DFT results

CdAl<sub>4</sub>As<sub>4</sub>Te [R3m, No. 160] / HSE06 hybrid DFT / volume of the unit cell (hexagonal axes, 30 atoms) 747.3 Å³